Calculated properties

Crystal & Space group & Case & Method & Remark & Result \\
\hline
Sc3SiC3 & Cmcm, No. 63 & - & r2SCAN & - & scandium 3d occupation number per atom 1.7; silicon 3p occupation number per atom 2.5; carbon 2p occupation number per atom 3.6; mean energy of the filled carbon 2p states measured from the Fermi level -2.49 eV \\
BaNi3V2O8(OH)2 & R-3m & - & r2SCAN+U & - & barium 5p occupation number per atom 5.9; normalized first moment of the occupied Ba 5p projected density of states about the VBM -11.46 eV; nickel 3d occupation number per atom 8.2; normalized first moment of the occupied Ni 3d projected density of states about the VBM -2.69 eV; vanadium 3d occupation number per atom 2.9; normalized first moment of the occupied V 3d projected density of states about the VBM -3.88 eV \\
Ba2MgCd3Ge4 & C222, No. 21 & (001) in-plane biaxial strain of +1% & PET-OMAD-S (machine-learned potential) & without LO-TO splitting & ω_max(Γ) 228 cm-1 \\
Hf2MoIn & P4/mmm & - & PBEsol+DMFT & - & largest local d moment surviving at long times in the paramagnet 0.078 Bohr magnetons; largest instantaneous d-shell moment m_inst 1.678 Bohr magnetons; effective mass enhancement 1.044 \\
LuNbO4 & P2/c, No. 13 & interstitial Lu (Lu_i), under the most favorable growth conditions for the defect & r2SCAN with HSE06 band edges & - & formation energy at the VBM for charge state +3 -5.65 eV; formation energy at the VBM for charge state +2 -2.26 eV; formation energy at the VBM for charge state +1 1.50 eV; formation energy at the VBM for charge state 0 5.47 eV \\
RbKSi2O5 & P21/c, No. 14 & - & r2SCAN & - & formation energy per atom -2.7 eV per atom \\
La4SnSbTe2 & P2/m, No. 10 & - & r2SCAN+rVV10 & - & mean Bader effective charge Q_B of La 1.55 e; mean Bader effective charge Q_B of Sn -1.79 e; mean Bader effective charge Q_B of Sb -1.68 e; mean Bader effective charge Q_B of Te -1.36 e \\
Mg3Zn3S2Se4 & Cm & on the lattice of Cd3Zn3S2Se4 & PBEsol & - & static dielectric constant 9 \\
Chevrel phase CaMo6S8 & - & - & GFN1-xTB (tight binding) & - & electronic DOS in a window of about ±0.4 eV centered on the Fermi energy 0.690 states/eV per atom \\
DyMn2Si2 & I4/mmm & - & PBEsol & - & electronic DOS in a window of about ±0.2 eV centered on the Fermi energy 1.838 states/eV per atom; spin polarisation in the vicinity of the Fermi level -73.42 %; maximum spin magnetic moment on a single atom 4.758 Bohr magnetons \\
Be2TeSe & I-42d, No. 122 & at a temperature of 600 K & r2SCAN & - & cubic force at classical thermal amplitudes (% of harmonic) 23; four-phonon share of heat-carrying phonon scattering in per cent 16; coherence contribution to lattice thermal conductivity in percent 1 \\
CaMnSn & P4/nmm & at 600 K & r2SCAN & - & median MFP of heat-carrying phonons 18 nm; thermal-conductivity-weighted median phonon group velocity 2.3 km s⁻¹; τ_median of heat-conducting phonons 7.4 ps \\
LaSc2Zn9 & R-3m, No. 166 & - & r2SCAN & - & unscreened plasma frequency 3.96 eV; root-mean-square Fermi velocity 4.05 ×10⁵ m/s; resistivity–mean free path product (ρλ) 13.6 ×10⁻¹⁶ Ω m²; lowest free-carrier plasma energy 3.87 eV; maximum plasma frequency 4.00 eV; resistivity scaling figure of merit ρλ for the best axis 13.1 ×10⁻¹⁶ Ω m² \\
Os(0001)/HfC(110) (rock salt structure) interface & - & - & r2SCAN+rVV10 & - & interface spacing 1.60 Å \\
CaPdCuAs2 & I-4m2 & - & r2SCAN & - & formation energy per atom -0.7 eV per atom \\
α-CdCrO4 & - & conduction electrons & r2SCAN + SOC & - & highest power factor normalised by the relaxation time at 300 K 11 ×10¹⁰ W/(m K² s); highest power factor normalised by the relaxation time at 600 K 25 ×10¹⁰ W/(m K² s); highest power factor normalised by the relaxation time at 900 K 29 ×10¹⁰ W/(m K² s) \\